Calculated properties

Formula; Space group; Theory; Drude plasma energy ħΩ_p [eV]; Fermi velocity v_F (rms) [×10⁵ m/s]; ρ_0λ product [×10⁻¹⁶ Ω m²]; Lowest Drude plasma frequency [eV]; ω_p,max [eV]; Product of resistivity and electron mean free path along the most favourable axis [×10⁻¹⁶ Ω m²]
Ba2CaIr; Immm; r2SCAN+rVV10; 2.26; 3.99; 40.1; 2.10; 2.54; 33.4
Ag7La2Mg12; P-6; DFT-r2SCAN; 3.99; 5.08; 17.4; 3.47; 4.87; 11.8
BaGa2Al2; I4/mmm; DFT-r2SCAN; 3.71; 6.89; 26.4; 2.41; 4.21; 21.2
Co2Ir3V4; C2/m; DFT-r2SCAN; 3.08; 2.41; 14.3; 2.29; 3.94; 8.69
U2Cu4As5; I4/mmm; DFT-r2SCAN; 2.86; 3.48; 23.0; 0.98; 3.43; 16.3
Cr4HfZr; F222; DFT-r2SCAN; 1.67; 2.10; 39.7; 1.47; 2.00; 28.1
AgRhSr; Imma; DFT-r2SCAN; 3.25; 3.36; 17.5; 2.71; 3.95; 13.4
CrMo7; R-3m; DFT-r2SCAN; 4.03; 4.85; 16.3; 3.98; 4.12; 15.7
AsRh4Sb3Sr2; P-4m2; DFT-r2SCAN; 3.84; 4.88; 17.1; 2.03; 4.48; 12.5
TmPdGe; Imm2; DFT-r2SCAN; 3.10; 4.40; 26.3; 2.16; 4.02; 14.7
Sb5U3V; P63/mcm; DFT-r2SCAN; 2.71; 3.60; 37.6; 1.77; 3.98; 20.6
InMg2Zn; P4/mmm; DFT-r2SCAN; 9.37; 13.8; 8.13; 9.08; 9.93; 7.09
Ni3RuY4; P4/mmm; DFT-r2SCAN; 4.74; 5.95; 13.3; 4.38; 5.39; 10.6
Au2Sb2Sr3; C2/m; r2SCAN+rVV10; 3.12; 5.01; 29.8; 1.48; 4.06; 18.0
ScMg2Pd2Ga; Pmc21; DFT-r2SCAN; 4.13; 5.21; 16.1; 3.45; 4.50; 12.3
AgPd2O4; C2/m; DFT-r2SCAN; 1.63; 1.80; 38.2; 0.44; 2.07; 22.8
Bi2FePd9; P4/mmm; DFT-r2SCAN; 2.41; 2.77; 27.7; 2.21; 2.50; 26.6
LaAgAl4Ge2; R-3m; DFT-r2SCAN; 3.58; 7.12; 28.1; 1.82; 4.19; 20.7
Ba3Pd4Bi4; Pmmm; r2SCAN+rVV10; 3.20; 6.13; 30.9; 2.91; 3.47; 29.7
BaNi2P4; Immm; DFT-r2SCAN; 3.46; 5.45; 23.2; 3.07; 4.06; 17.0
BaP2Sc2; P-3m1; r2SCAN+rVV10; 1.53; 2.17; 48.8; 1.50; 1.55; 48.6
Sr3Ag3Ga; C2/m; DFT-r2SCAN; 2.77; 3.60; 26.2; 2.04; 3.18; 20.9
PSeTe2Y4; P2/m; r2SCAN+rVV10; 3.25; 5.39; 26.5; 2.39; 3.70; 20.7
orthorhombic CMo2; -; DFT-r2SCAN; 4.53; 4.29; 11.1; 4.07; 4.85; 9.64
GdNi3; R-3m; DFT-r2SCAN; 2.74; 2.43; 17.5; 2.46; 2.87; 16.8
Ga4IrRu2Sr; R-3m; DFT-r2SCAN; 4.09; 4.80; 16.7; 0.98; 4.96; 11.4
Y3ScZn8; R3m; DFT-r2SCAN; 3.60; 4.00; 16.4; 3.47; 3.66; 15.5
CuPt3Sn4Y2; P-4m2; DFT-r2SCAN; 5.09; 7.58; 14.8; 4.90; 5.18; 14.2
AgAu2CaGa; I-4m2; DFT-r2SCAN; 5.61; 8.49; 13.9; 5.57; 5.67; 13.5
Ni3Sb2; Ibam; DFT-r2SCAN; 3.81; 4.57; 17.1; 3.55; 4.12; 15.4
Au5GaSn4; P1; DFT-r2SCAN; 5.76; 8.72; 13.9; 5.11; 6.62; 10.8
AlHfPd14; P4/mmm; DFT-r2SCAN; 4.13; 3.32; 11.6; 3.71; 4.32; 10.9